Crystal; Space group; Method; Result
Co2TaO6; P-31m; r2SCAN meta-GGA; "cell volume 84.87 Å³; number of formula units Z 1"
BaVS3; Pm-3m; r2SCAN meta-GGA; "cell volume V (5 atoms) 107.1 Å³; volume per atom 21.42 Å³"